Within r²SCAN+U, BeV2O6 in Ama2 is found to have a magnetic moment of 0.00 μB per atom.

Within r²SCAN+rVV10, Mn2PtGa2 in R-3m is found to have a magnetic moment of 0.00 μB per atom.

RbTi3PbBi4 in P6/mmm was studied in DFT (r2SCAN), where its magnetic moment equals 0.21 μB per atom.

Within r²SCAN+rVV10, CdGaCl5 in I-4 is found to have a magnetic moment of 0.00 μB per atom.